DFT results

compound & symmetry & system & functional & remark & result & experiment \\
\hline
orthorhombic CaNb$_{2}$O$_{4}$(100) on a kesterite Cu$_{2}$ZnGeTe$_{4}$(100) substrate & - & - & r2SCAN+rVV10 & - & work per unit area to separate the interface into two free surfaces 1.22 J m-2; d$_{min}$ (film–substrate) 2.64 Å & - \\
AlVCo$_{2}$ & Fm$\bar{3}$m & - & r²SCAN & - & electronic DOS at the Fermi energy 0.28 per eV per atom & - \\
SiO$_{2}$ & - & Cu interstitial migration, α-quartz, charge state +1 & HSE06 & this method missed its lab check & migration barrier along [0 0 1] 0.02 eV & - \\
Al$_{2}$CuNi$_{3}$ & P3m1 & -2.4% biaxial strain in the (11-20) plane & EAM (force field) & doubtful: it relaxed to a cell whose proportions differ from the given one's by over 8% & average volume per atom 12.4 Å^3/atom & - \\
Sn$_{3}$AuSb$_{2}$ & I4/mmm & In-for-Sn substitution (next to 4 Au and 2 Sb), 1 in 15 & rMS-RPBEl & doubtful: it includes the strain energy of another functional's geometry & substitutional energy 0.03 eV & - \\
PdAl2 & Fm-3m & Fe substituting for Pd, 1 in 16 & r²SCAN & - & length of lattice vector a 5.887 Å; ⟨d$_{NN}$⟩ (dopant site, 8-fold coordination) 2.435 Å; relative variation of the volume per atom -0.740 % & - \\
Co(ClO4)2 & R-3 & - & r2SCAN+rVV10 & - & modulus of rigidity 21.5 GPa; Young modulus 50.1 GPa; Poisson's ratio σ 0.16; mass density 3.11 g/cc; B 23.3 GPa; universal elastic anisotropy (A$_{U}$) 0.49 & Co(ClO4)2 (R-3m): density 2.95 g/cm³ \\
GaInNAs & Pmc2$_{1}$ & - & PBEsol & - & bulk modulus K 96 GPa & - \\